Calculated properties

trigonal Ti3CrC2As2 (#156)
functional: DFT-r2SCAN
heat of formation: -0.79 eV per atom

(1 0 0)-oriented tetragonal TiRh2Al surface (#139), film 4.1 angstroms in thickness
functional: HISS
density of states N(E) averaged over approximately EF ± 0.2 eV: 0.566 states/eV per atom